Within PBEsol+DMFT, the (100) surface of ScRu2Ga2 (P4/mbm) (3.5 Å film) is found to have an electronic heat capacity coefficient γ of 7.010 mJ/(mol K²).
Within PBEsol+DMFT, GaNiPtRh (F4̄3m, No. 216) (ε_biax = +2.25% in the (110) plane, all other strains zero) is found to have an electronic heat capacity coefficient γ of 30.124 mJ/(mol K²).
LiNi2Si (Fm-3m) was studied in PBEsol+DMFT, where its electronic heat capacity coefficient γ equals 6.000 mJ/(mol K²).
Within PBEsol+DMFT, Fe₃Ta₂Hf (P4/mmm, No. 123) is found to have an electronic heat capacity coefficient γ of 38.850 mJ/(mol K²).